Calculated properties

r2SCAN-L run on Pb4Ga4GeS12 (P-421c, tetragonal) finished: unit cell volume (42 atoms) = 1013 Å³, volume per atom = 24.13 Å³
r²SCAN run on Co-Ni-Al compound Co2NiAl2 (I4/mmm, tetragonal) finished: unit cell volume = 116.5 Å³, number of formula units Z = 2, volume per atom = 11.65 Å³